{"compound": "CaCu2Ga5", "space_group": "Immm", "method": "r2SCAN", "incompressibility [GPa]": 78}
{"compound": "Ga2Ba5N4", "space_group": "Cmce, No. 64", "method": "r2SCAN+rVV10", "incompressibility [GPa]": 43}
{"compound": "arsenopyrite-type FeAsSe", "method": "r2SCAN", "incompressibility [GPa]": 136}
{"compound": "PdCa3Ba", "space_group": "Pm-3m, No. 221", "method": "r2SCAN", "incompressibility [GPa]": 24}
{"compound": "Cd4KP3", "space_group": "R-3m, No. 166", "method": "r2SCAN+rVV10", "incompressibility [GPa]": 47}
{"compound": "IrCoNb2Si2", "space_group": "P-4m2, No. 115", "system": "2/2 superlattice", "method": "r2SCAN", "incompressibility [GPa]": 211}
{"compound": "NbLuSe4", "space_group": "C2/c, No. 15", "method": "PBEsol", "incompressibility [GPa]": 70}
{"compound": "SnSe5", "space_group": "C2/m, No. 12", "method": "r2SCAN+rVV10", "incompressibility [GPa]": 33}